compound & space group & theory & result \\
\hline
CuAu-ordered GaInSb₂ & P4̄m2 & PBE+D3(BJ) & unit cell volume 129.5 Å³; number of formula units Z 1 \\
SrSe2 & C2/c & AM05 & unit cell volume 344.2 Å³; number of formula units Z 4; volume per atom 28.68 Å³ \\
chalcopyrite CaGeN₂ & - & r2SCANh & unit cell volume 209.0 Å³; number of atoms in the cell 16 \\
AgAu₂Sn₄ & R3̄m & r2SCAN & unit cell volume (hexagonal axes, Z = 3) 504.4 Å³ \\
FeH₆Sr₂ & Fm3̄m & r2SCAN & unit cell volume (36 atoms) 405.7 Å³ \\
FeMn₄Nb & F4̄3m & r2SCAN & unit cell volume 318.2 Å³; number of formula units Z 4 \\
CsWBr6 & R-3m & SevenNet-l3i5 (machine-learned potential) & unit cell volume (hexagonal axes) 922.1 Å³; number of atoms in the cell 24 \\
Sr4SSe3 & R-3m & PET-MAD-S 1.6 (machine-learned potential) & unit cell volume (hexagonal axes) 719.7 Å³; number of formula units Z 3; volume per atom 29.99 Å³ \\